1. cubic Ru4VZr3 (Im-3m, No. 229): DFT-HSE06 net magnetic moment 0.3 μB/atom